DFT results

## CsPb(BF4)Cl2 (P-4m2)
r2SCAN results
distance to the next valence band: 1.16 eV

## monoclinic Rb2Li2CaBr6 (C2/m)
r2SCAN+rVV10 results
distance to the next valence band: 0.05 eV

## CaMgGe (Pnma)
r2SCAN results
distance to the next valence band: 0.04 eV

## orthorhombic TaSbO4 (Pnna)
r2SCAN results
distance to the next valence band: 0.00 eV

## K3ScSb2 (Ibam)
r2SCAN+rVV10 results
distance to the next valence band: 0.51 eV

## orthorhombic trilithium heptaphosphide (Li3P7) (P2_12_12_1)
r2SCAN results
distance to the next valence band: 0.05 eV

## monoclinic Lu2Te4O11 (C2/c)
r2SCAN results
distance to the next valence band: 0.12 eV

## C11H12O5 (P1)
r2SCAN+rVV10 results
distance to the next valence band: 0.97 eV

## Rb2NaCaBr5 (Cmc21)
r2SCAN+rVV10 results
distance to the next valence band: 0.00 eV

## orthorhombic TlPbBr2Cl (Cmcm)
r2SCAN+rVV10 results
distance to the next valence band: 0.03 eV

## rhombohedral BaSrAsCl (R3m)
r2SCAN+rVV10 results
distance to the next valence band: 0.00 eV

## tetragonal potassium tetrahydroborate
r2SCAN results
distance to the next valence band: 0.00 eV

## MgSO4·4H2O (P21/c)
r2SCAN+rVV10 results
distance to the next valence band: 0.00 eV

## cubic Hg3(AsO4)Cl (P2_13)
r2SCAN results
distance to the next valence band: 0.00 eV

## trigonal AgTaMoO6 (P-31c)
r2SCAN results
distance to the next valence band: 0.21 eV

## monoclinic Cs2Rb2P2O7 (C2/m)
r2SCAN results
distance to the next valence band: 0.00 eV

## monoclinic Al2SeSBr2 (Cm)
r2SCAN+rVV10 results
distance to the next valence band: 0.06 eV

## monoclinic Ca3Pm2UAs6 (C2/m)
r2SCAN+rVV10 results
distance to the next valence band: 0.19 eV

## monoclinic IrSbAs (P2_1/c)
r2SCAN results
distance to the next valence band: 0.00 eV

## hexagonal aurous cyanide (AuCN) (P6mm)
r2SCAN+rVV10 results
distance to the next valence band: 1.78 eV

## Cs2PbZr3O8 (R3m)
r2SCAN results
distance to the next valence band: 0.16 eV

## orthorhombic lanthanum dicyanamide (LaC6N9) (Cmcm)
r2SCAN results
distance to the next valence band: 0.00 eV

## monoclinic Sr3Se2I2 (C2/m)
r2SCAN+rVV10 results
distance to the next valence band: 0.03 eV

## monoclinic C7H8O4 (P2_1/c)
r2SCAN+rVV10 results
distance to the next valence band: 0.00 eV

## orthorhombic tin sesquiselenide (Sn2Se3) (Pnma)
r2SCAN+rVV10 results
distance to the next valence band: 0.12 eV

## orthorhombic rubidium gallium tetrachloride (RbGaCl4) (Pnma)
r2SCAN+rVV10 results
distance to the next valence band: 0.00 eV

## beta-K2CO3 (C2/c)
r2SCAN results
distance to the next valence band: 0.00 eV

## KInSnCl4 (I4mm)
r2SCAN+rVV10 results
distance to the next valence band: 2.20 eV

## Rb3P2Br9 (P-3m1)
r2SCAN+rVV10 results
distance to the next valence band: 0.87 eV

## KMo2O6F (C2/c)
r2SCAN results
distance to the next valence band: 0.00 eV

## hexagonal yttrium orthoscandate (YScO3) (P6_3/mmc)
r2SCAN results
distance to the next valence band: 0.26 eV

## orthorhombic La2Nb3O8S2 (Pnnm)
r2SCAN results
distance to the next valence band: 0.00 eV